Q: What does HSE06 hybrid DFT give for orthorhombic GaAlSrS2Se2 (space group Ama2, orthorhombic) (remark: doubtful: it includes the strain energy of another functional's geometry)?
A: The mixing enthalpy with respect to Cccm SrGa2S2Se2 and Cccm SrAl2S2Se2 is 0.967 meV atom⁻¹.